crystal & functional & remark & work function of the separated electrode [eV] & unrelaxed work of separation [J m-2] \\
\hline
crystalline CuIr on amorphous HfO2 with 4.5 O/nm² between them & r2SCAN meta-GGA & a learned potential made the glass & 6.083 & 1.911 \\
Ru$_3$Pt/a-HfO$_2$ interface & r2SCAN meta-GGA & a learned potential made the glass & 4.731 & 1.904 \\
crystalline Mo$_3$W/a-Al$_2$O$_3$ interface, with 7 interfacial O atoms per nm² & r2SCAN meta-GGA & a learned potential made the glass & 5.429 & 1.905 \\
crystalline MoTaC$_2$/a-HfO$_2$ interface & r2SCAN meta-GGA & a learned potential made the glass & 3.869 & 1.851 \\
largely disordered La$_3$Cr/a-ZrO$_2$ interface, with 2 interfacial O atoms per nm² & r2SCAN meta-GGA & a learned potential made the glass & 2.745 & 4.377 \\
Be3Mg on amorphous HfO2 & r2SCAN meta-GGA & a learned potential made the glass & 3.676 & 2.702 \\